First-principles data

Cu8ZnAl2 (P-1); r2SCAN; C11: 249 GPa; C12: 107 GPa; C13: 86.7 GPa; C22: 224 GPa; C23: 116 GPa; C33: 240 GPa
La3Y4Ag (P4/mmm, #123); r2SCAN; C11: 75.6 GPa; C12: 9.9 GPa; C13: 28.1 GPa; C33: 58.5 GPa; C44: 34.2 GPa; C66: 23.3 GPa
Mg4B2S6O25 (P-3, #147); r2SCAN; C11: 128 GPa; C12: 10.1 GPa; C13: 41.2 GPa; C33: 123 GPa; C44: 44.7 GPa; C14: 0.9 GPa
NdCrGe3 (P63/mmc, #194); r2SCAN; C11: 181 GPa; C12: 66.7 GPa; C13: 33.8 GPa; C33: 130 GPa; C44: 44.3 GPa
Sc5ON4 (Immm, #71); r2SCAN; C44: 165 GPa; C55: 153 GPa; C66: 167 GPa
La2Cu2Sn3 (Cmcm); r2SCAN; C11: 130 GPa; C12: 40.7 GPa; C13: 57.2 GPa; C22: 137 GPa; C23: 35.9 GPa; C33: 121 GPa
VWCoIr (Pmmm); r2SCAN; C44: 170 GPa; C55: 191 GPa; C66: 168 GPa
Mn5Sb (Cmmm, #65); r2SCAN; C44: 65.1 GPa; C55: 65.7 GPa; C66: 62.1 GPa